Simulation summary

cubic MnCo3 (Pm-3m, no. 221) was studied in DFT (PBEsol), where its net magnetic moment equals 1.25 μB/formula unit. rhombohedral HfCl (R-3m, no. 166) was studied in rev-vdW-DF2, where its total spin moment equals 0.00 μB/formula unit.